Computed values

Task: estimate the GFN1-xTB (tight binding) result for c-Si.
Answer: unit cell volume (8 atoms) 175.9 Å³ and volume per atom 21.98 Å³

Q: What does DFT (LDA) give for hexagonal Cu₃Si (space group P6₃/mmc)?
A: The unit cell volume (Z = 2) is 90.13 Å³.

Q: What does DFT-r2SCAN give for Nb2Os (space group P42/mnm)?
A: The unit cell volume (30 atoms) is 502.2 Å³.

Q: What does DFT-PBEsol give for tetragonal RhMo₂Ti₂ (space group I4/mmm)?
A: The unit cell volume (10 atoms) is 149.5 Å³ and the volume per atom is 14.95 Å³.